compound & functional & computed lower sheet's gap [eV] & computed upper sheet's gap [eV] \\
\hline
PbI₂/PtTe₂ heterobilayer & HSE06 with r2SCAN's spin-orbit shift & 0.646 & 2.54 \\
Mo0.5W0.5Te2 on MoTe2 & HSE06 with r2SCAN's spin-orbit shift & 1.37 & 1.29 \\
BN/GeI₂ heterobilayer & HSE06 with r2SCAN's spin-orbit shift & 2.66 & 5.65 \\
BN/WTeS heterobilayer & HSE06 with r2SCAN's spin-orbit shift & 1.65 & 5.65 \\